Calculated properties

Task: estimate the DFT-LDA result for MgGeN2 (space group P3m1) (remark: without LO-TO splitting).
Answer: top optical phonon 835 cm-1

Q: What does PET-OMAD-S (machine-learned potential) give for BAl3SbAs3 (space group P3m1) (remark: without LO-TO splitting)?
A: The top optical phonon is 598 cm-1.